Computed values

| crystal | symmetry | case | method | result |
|---|---|---|---|---|
| KCr(C2O4)2·2H2O | C2/m | - | HSE | calculated Eg 5.0 eV |
| Fe3Ge2O8 | P21/c | - | r²SCAN+U | elastic tensor component C11 217 GPa; elastic tensor component C12 89.1 GPa; elastic tensor component C13 93.8 GPa; elastic tensor component C22 237 GPa; elastic tensor component C23 117 GPa; elastic tensor component C33 222 GPa |
| Nb2Al0.5Ga0.5C | #194 | randomly mixed alloy | r²SCAN | average first-neighbour Nb–Al interatomic distance 2.85 Å; average first-neighbour Nb–Ga interatomic distance 2.85 Å; mean nearest-neighbour Al–Al distance 3.10 Å; average first-neighbour Al–Ga interatomic distance 3.12 Å; mean nearest-neighbour Ga–Ga distance 3.15 Å |
| NaLiB2N2H10 | #2 | N vacancy, Wyckoff position 2i (0.11, 0.76, 0.14), chemical potentials set by the decomposition products | r²SCAN with HSE06 band edges | energy of defect formation with the Fermi level at the gap centre 1.03 eV |
| C6H8N4O2 | #14 | - | r²SCAN+rVV10 | calculated direct band gap 0.64 eV |
| LuCuO2 | R-3m | electrons | r²SCAN with spin–orbit coupling | (PF/τ)_max (300 K, abs(S) ≥ 100 μV/K) 3.7 ×10¹⁰ W/(m K² s) |
| Ba2AgAu4Ge3 | #115 | - | r²SCAN | mass density 9.99 g/cm³ |
| HfP2O6F2 | P-3m1 | holes | HSE06 with spin–orbit coupling | largest ratio of power factor to scattering time at room temperature 9.4 ×10¹⁰ W/(m K² s); largest ratio of power factor to scattering time at 600 K 17 ×10¹⁰ W/(m K² s); largest ratio of power factor to scattering time at 900 K 22 ×10¹⁰ W/(m K² s) |